We ran r²SCAN+rVV10 on Cl6Cs2KRu [Fm-3m] and found that its 3p orbital population per Cl atom (occupied states) is 5.6 and its chlorine 3p band centre (filled states only, valence band top at zero) is -3.12 eV.

When Ba3IrO6Y [R-3c] is calculated with r²SCAN, the 5p orbital population per Ba atom (occupied states) is 5.8, the barium 5p band centre (filled states only, valence band top at zero) is -12.16 eV, the 4d orbital population per Y atom (occupied states) is 1.3, the yttrium 4d band centre (filled states only, valence band top at zero) is -3.59 eV, the 5d orbital population per Ir atom (occupied states) is 7.1 and the iridium 5d band centre (filled states only, valence band top at zero) is -2.33 eV.

We ran r²SCAN on BiCs2O6Pa [Fm-3m] and found that its 5p orbital population per Cs atom (occupied states) is 5.9, its cesium 5p band centre (filled states only, valence band top at zero) is -5.64 eV, its 6s orbital population per Bi atom (occupied states) is 1.2, its bismuth 6s band centre (filled states only, valence band top at zero) is -8.46 eV, its 6p orbital population per Bi atom (occupied states) is 1.2 and its bismuth 6p band centre (filled states only, valence band top at zero) is -3.63 eV.

When Bi2MgRb2Zn [Ibam] is calculated with r²SCAN+rVV10, the 4p orbital population per Rb atom (occupied states) is 6.0, the rubidium 4p band centre (filled states only, valence band top at zero) is -12.37 eV, the 3d orbital population per Zn atom (occupied states) is 10, the zinc 3d band centre (filled states only, valence band top at zero) is -7.20 eV, the 6s orbital population per Bi atom (occupied states) is 1.8 and the bismuth 6s band centre (filled states only, valence band top at zero) is -10.47 eV.

When Cs10STe4 [I4/m] is calculated with r²SCAN+rVV10, the 5p orbital population per Cs atom (occupied states) is 6.0, the cesium 5p band centre (filled states only, valence band top at zero) is -8.53 eV, the 5s orbital population per Te atom (occupied states) is 1.8, the tellurium 5s band centre (filled states only, valence band top at zero) is -8.80 eV, the 5p orbital population per Te atom (occupied states) is 5.4 and the tellurium 5p band centre (filled states only, valence band top at zero) is -0.29 eV.

When Nb5S8 [P312] is calculated with r²SCAN+rVV10, the 4d orbital population per Nb atom (occupied states) is 4.1, the 3p orbital population per S atom (occupied states) is 4.4 and the occupied S 3p band center relative to the Fermi level is -4.00 eV.

When half-Heusler AuMgSn [F-43m] is calculated with r²SCAN, the 5d orbital population per Au atom (occupied states) is 9.7, the occupied Au 5d band center relative to the Fermi level is -5.34 eV, the 5s orbital population per Sn atom (occupied states) is 1.7, the occupied Sn 5s band center relative to the Fermi level is -7.39 eV, the 5p orbital population per Sn atom (occupied states) is 3.4 and the occupied Sn 5p band center relative to the Fermi level is -2.86 eV.

When AlC2O6Tl [R-3] is calculated with r²SCAN, the 6s orbital population per Tl atom (occupied states) is 1.9, the thallium 6s band centre (filled states only, valence band top at zero) is -2.20 eV, the 6p orbital population per Tl atom (occupied states) is 0.4, the thallium 6p band centre (filled states only, valence band top at zero) is -3.05 eV, the 3p orbital population per Al atom (occupied states) is 0.8 and the aluminum 3p band centre (filled states only, valence band top at zero) is -6.54 eV.

We ran r²SCAN+rVV10 on C9H16Cl2NO8Pr [P-1] and found that its 2p orbital population per C atom (occupied states) is 2.6, its carbon 2p band centre (filled states only, valence band top at zero) is -4.97 eV, its 2p orbital population per O atom (occupied states) is 4.8, its oxygen 2p band centre (filled states only, valence band top at zero) is -3.37 eV, its 3p orbital population per Cl atom (occupied states) is 5.6 and its chlorine 3p band centre (filled states only, valence band top at zero) is -0.55 eV.

We ran r²SCAN on Al12Ga6Zn [R-3] and found that its 3p orbital population per Al atom (occupied states) is 2.0 and its occupied Al 3p band center relative to the Fermi level is -4.28 eV.

When AsMnPt5 [P4/mmm] is calculated with r²SCAN, the 4p orbital population per As atom (occupied states) is 3.5 and the occupied As 4p band center relative to the Fermi level is -5.62 eV.

We ran r²SCAN+U on O7PuRb2Ta2 [I4/mmm] and found that its 5d orbital population per Ta atom (occupied states) is 2.5, its occupied Ta 5d band center relative to the Fermi level is -7.04 eV, its 2p orbital population per O atom (occupied states) is 4.9 and its occupied O 2p band center relative to the Fermi level is -5.98 eV.